| Crystal | Space group | Functional | Remark | Result |
|---|---|---|---|---|
| GdAgGe | P-62m | r2SCAN meta-GGA | the magnetic order is undecided | maximum local magnetic moment 7.10 μB; saturation magnetisation μ_0M_s 0.00 T; magnitude of the spin polarisation of the Fermi-level density of states 0.00 %; lowest energy among non-FM spin configurations, referenced to FM -11 meV per magnetic atom |
| Sr2HgOsO6 | R3 | r2SCAN meta-GGA | - | energy offset ΔE to the next same-spin valence band 0.01 eV |